DFT results

When CaZrSb2 (Cm) is calculated with SG4, the calculated band gap Eg is 0.00 eV. We ran HSE06 hybrid DFT on K3B6O10Br (R3m) and found that its calculated band gap Eg is 6.65 eV. When Mg2Ni2Sn (C2/c) is calculated with r2SCAN meta-GGA, the calculated band gap Eg is 0.00 eV. When Ge3Ga3Sb3SeS2 (P31m) (-2% uniaxial strain along [11-20]) is calculated with HISS, the calculated band gap Eg is 0.92 eV. When Cd3ZnSeTe3 (R3m) ((10-10) in-plane biaxial strain of -2.25%) is calculated with HSE06 hybrid DFT, the calculated band gap Eg is 1.25 eV. Experimentally, CsPbPSe4 (Pnma) has a band gap of 2.08 eV (orthorhombic). When CsPbPSe4 (Pnma) is calculated with HSE06 hybrid DFT, the calculated band gap Eg is 2.35 eV. In the lab, Cd12Ge17B8O58 (phase not stated) shows a band gap of 4.27 eV (powder). When Cd12Ge17B8O58 (P-4) is calculated with RPBE, the calculated band gap Eg is 1.90 eV. When LaZn3Al (I4mm) (+1.6% uniaxial strain along [110]) is calculated with DFT (PBEsol), the calculated band gap Eg is 0.00 eV. We ran HSE06 hybrid DFT on gudmundite (FeSbS) and found that its calculated band gap Eg is 1.31 eV. We ran HSE06 hybrid DFT on CsKInBi (R3m) and found that its calculated band gap Eg is 0.61 eV. We ran GAM on MgHg3S4 (R3m) ((11-20) in-plane biaxial strain of +4.5%) (remark: doubtful: the gap is so narrow that the bands may be crossed or inverted) and found that its calculated band gap Eg is 0.08 eV. When AlTaO4 (C2/m) is calculated with GW (G₀W₀@r2SCAN), the calculated band gap Eg is 6.74 eV.